DFT results

Q: What does r²SCAN give for Cu2Au3Zn [Cmmm]?
A: The unit cell volume is 356.4 Å³ and the number of formula units Z is 4.